formula	symmetry	theory	mean Bader basin volume (Fe) [Å³]	mean Bader basin volume (P) [Å³]	mean Bader basin volume (S) [Å³]
FePS	P2/m	r2SCAN	9.3	15.3	15.6